First-principles data

## Ti6PdGe in Pm-3
r2SCAN results
unscreened Drude plasma frequency ħω_p: 2.57 eV
lowest plasmon frequency: 16.45 eV
−Re(ε)/Im(ε) at a wavelength of 633 nm: 0.72
solar absorptance αs (opaque): 35 %
visible light transmittance of a 10 nm film: 27 %
mean interband ε″ (800–2500 nm): 62

## Rh2Ga13 in P-1
r2SCAN results
Bader partial charge averaged over Rh sites: -0.91 e
Bader partial charge averaged over Ga sites: 0.14 e

## Mg2SnGeP4 in I-4
r²SCAN+rVV10 results
ρ: 3.24 g/cm^3
energy relative to competing phases: 10 meV atom⁻¹
cohesive energy Ec: 3.56 eV atom⁻¹

## ZrTaC2 in P-3m1
r²SCAN+SOC results
theoretical bandgap: 0.00 eV

## La2NiRh2 in Cmce
r2SCAN results
N(EF): 0.45 per eV per atom

## Ti2PdPt9 in P4/mmm
r2SCAN results
density of states at the Fermi level with spin-orbit coupling: 0.78 per eV per atom

## (001) potassium difluorophosphate surface in Pnma, 2 F termination above K
r2SCAN results
vertical relaxation of surface fluorine (negative towards the centre of the slab): 0.10 angstrom

## ordered MgBr0.5Cl1.5 in R-3m, interstitial bromine, growth conditions giving the lowest defect formation energy
r²SCAN+rVV10 with HSE06 band edges results
formation energy (charge +2, Fermi level at VBM): 2.11 eV
formation energy (charge +1, Fermi level at VBM): 1.46 eV
formation energy (charge 0, Fermi level at VBM): 3.92 eV

## BaCuSn2 in Cmmm
r2SCAN results
reflectivity for light of wavelength 450 nm: 46 %
reflectivity for light of wavelength 550 nm: 46 %
reflectivity for light of wavelength 633 nm: 49 %
reflectivity for light of wavelength 650 nm: 50 %

## V3O4F2 in P-1
r²SCAN+U results
valence-band effective DOS at 300 K: 1.4e+20 cm^-3
spacing between the uppermost valence band and the next one of like spin: 0.03 eV
ΔE to VB top of opposite spin: 1.99 eV

## MgGa2SiAs4 in I-42m, Mg vacancy
r²SCAN with HSE06 band edges results
N_unpaired (q = -1): 1
N_unpaired (q = -2): 0.00

## AgGaGeTe4 in I-4
r²SCAN+rVV10 results
theoretical bandgap: 0.73 eV